Computed values

When CsK2ZrCl8 (P2/m) is calculated with HSE06, the theoretical minimum direct band gap is 1.61 eV.

We ran r²SCAN+rVV10 on CuAu3(100) covered by hexagonal Co(10-10) and found that its interface separation energy is 3.46 J/m², its shortest distance across the interface is 2.32 angstrom and its ΔΦ (film relative to the substrate) is -0.152 eV.

When Hf3Nb2In3 (Immm) is calculated with r2SCAN, the average atomic basin volume of hafnium from Bader analysis is 18.0 Å3, the average atomic basin volume of niobium from Bader analysis is 19.8 Å3 and the average atomic basin volume of indium from Bader analysis is 23.7 Å3.

When LaIr4B4 (P42/n) is calculated with r2SCAN, the average atomic basin volume of lanthanum from Bader analysis is 19.3 Å3, the average atomic basin volume of iridium from Bader analysis is 17.5 Å3 and the average atomic basin volume of boron from Bader analysis is 7.2 Å3.

When LuAP (LuAlO3) (Pnma) (temperature: 300, mass of: Lu, mass: 157.2) is calculated with Boltzmann equation in r²SCAN, with Lu's mass set to 157.2, the wave-like tunneling fraction of the lattice thermal conductivity at 300 K from the Boltzmann transport equation in r2SCAN with the mass of one element altered is 4.56 %, the four-phonon contribution to the total scattering rate of heat-carrying phonons at 300 K with one element's mass modified (BTE, r2SCAN) is 5.0 %, the Λ50 at 300 K (phonon BTE, r2SCAN, mass of one element changed) is 89.3 nm, the a-axis lattice thermal conductivity κ_lat at 300 K with mass substitution on one element (r2SCAN, phonon BTE) is 10.50 W/(m·K), the b-axis lattice thermal conductivity at 300 K (BTE, r2SCAN) with the atomic mass of one element changed is 11.95 W/(m·K) and the lattice thermal conductivity along the c axis at 300 K (BTE, r2SCAN, one element's mass modified) is 11.57 W/(m·K).

We ran r2SCAN on RbBiBe2F8 (R32) and found that its energy offset between the first and second valence bands is 0.16 eV.

When Zn(NO3)2 (R3) is calculated with HSE06, the theoretical minimum direct band gap is 4.63 eV and the theoretical Eg^SOC is 3.52 eV.

We ran r²SCAN+rVV10 on A-type dysprosium oxide and found that its Wulff shape elongation is 1, its particle flatness (Wulff model) is 1.14, its relative area of the most exposed facet family in the Wulff construction is 61 %, its area-averaged γ of the equilibrium crystal shape (ECS) is 1.32 J/m², its energy of formation of a 5 nm nanocrystal is -3.792 eV atom⁻¹ and its particle sphericity from the Wulff construction is 0.90.